DFT results

formula & symmetry & system & functional & remark & result & measured \\
\hline
FeNiSb & #216 & - & r2SCAN & - & largest atomic magnetic moment 3.30 μ_B; magnetisation μ_0M 0.00 T; magnitude of the spin polarization at the Fermi level 0.00 %; energy gain of the FM state over the most stable alternative spin configuration -109 meV per magnetic atom & saturation moment per atom 0.787 μB (C1_b half-Heusler) \\
clinopyroxene CaGe2O6Zn & #15 & - & GW (G₀W₀@r2SCAN) & - & theoretical smallest direct gap 5.51 eV; QP weight at the VBM 0.78; Z factor at the conduction band edge 0.84; theoretical E_g^SOC 5.34 eV; theoretical direct gap E_g,dir with spin-orbit coupling included 5.51 eV & - \\
CaMg8 & #139 & - & r2SCAN & - & theoretical bandgap 0.0 eV & - \\
AsCuGeS & #160 & - & r2SCAN + SOC & The undoped crystal's own electrons and holes change the coefficient by 10 μV/K or more up to 10²⁰ per cm³ at 300 K, up to 10²⁰ at 600 K and up to 10²¹ at 900 K, and the second set's often at heavier doping and lower temperature too. Those values, of which some even have their sign reversed, hang on the overlap, and on giving electrons and holes the same relaxation time. r2SCAN can close a real gap. HSE06 gives these bands a gap of 0.40 eV & intrinsic S at T = 300 K (DOS scattering model) -88 μV/K; intrinsic S at T = 600 K (DOS scattering model) -92 μV/K; intrinsic S at T = 900 K (DOS scattering model) -90 μV/K & - \\
Ca2O3Zn & #62 & - & PBEsol & doubtful & directionally averaged hole effective mass (harmonic mean) 5.450 m₀ & - \\
Ho2Mo2C3 & C2/m & - & r2SCAN & - & Mo–C nearest-neighbor distance 2.02 Å; Ho–C nearest-neighbor distance 2.41 Å & - \\
Al2MgSe4 & #121 & - & r2SCAN+rVV10 & - & rms displacement of Mg along c at 298 K 0.108 Å; Mg RMS displacement ⊥ c at 298 K 0.121 Å; rms displacement of Al along c at 298 K 0.109 Å; Al RMS displacement ⊥ c at 298 K 0.100 Å; rms displacement of Se along c at 298 K 0.106 Å; Se RMS displacement ⊥ c at 298 K 0.104 Å & - \\
AlBaGaSe4 & #40 & -3% axial strain in the [001] direction & PET-OMat-S+D3(BJ) (machine-learned potential) & - & strain energy per atom 5.370 meV per atom; uniaxial normal stress (compression negative) -1.996 GPa & - \\
AgBi2NaPdTi & #24 & - & r2SCAN & - & theoretical bandgap 0.1 eV & - \\
P4Sc3V & #156 & - & HSE06 & - & minimum optical phonon frequency ω_min at the Γ point (imaginary modes negative) 123.2 cm^-1 & - \\
As4BeGe2Zn & #121 & - & HSE06 + SOC & - & intrinsic electrical conductivity divided by the relaxation time at 300 K 0.00079 ×10¹⁸ per Ω m s; intrinsic electrical conductivity divided by the relaxation time at 600 K 0.090 ×10¹⁸ per Ω m s; intrinsic electrical conductivity divided by the relaxation time at 900 K 0.60 ×10¹⁸ per Ω m s & - \\
BaCuIn3 & #107 & - & r2SCAN & - & interband contribution to ε_2 at 0.5 eV 31; interband contribution to ε_2 at 0.75 eV 23; interband contribution to ε_2 at 1 eV 23; interband contribution to ε_2 at 1.25 eV 23; interband contribution to ε_2 at 1.5 eV 23; interband contribution to ε_2 at 2 eV 15 & - \\
PdPt3 & I4/mmm & - & r2SCAN + SOC & - & spin contribution to the magnetization 0.26 T & - \\
MnP-type AsRu & - & - & r2SCAN & - & Ru–As nearest-neighbor distance 2.45 Å & - \\
SrLa5In3 & P-62m & - & r2SCAN & - & La–In nearest-neighbor distance 3.25 Å; distance between nearest lanthanum atoms 3.25 Å; distance between nearest strontium atoms 3.54 Å & - \\
ordered Ba0.75Ca0.25Pd2 & #160 & - & r2SCAN & - & L* 78; colour parameter a* -5; b* 9; chroma C* 11 & - \\